DFT results

CdZnO₂ [P3m1, trigonal] / SevenNet-0 (machine-learned potential) / cell volume V 116.8 Å³ / number of formula units Z 2 / volume per atom 14.61 Å³
CuV₂(P₂O₇)₂ [P2₁/c, monoclinic] / r2SCAN+U / unit-cell volume (Z = 2) 540.5 Å³
ZrSnSSe₃ [P3m1, trigonal] / vdW-DF / volume of the conventional unit cell 168.4 Å³ / number of formula units Z 1
MgAt₂ [I4̄2d, tetragonal] / HISS / volume of the unit cell 557.3 Å³ / number of formula units Z 4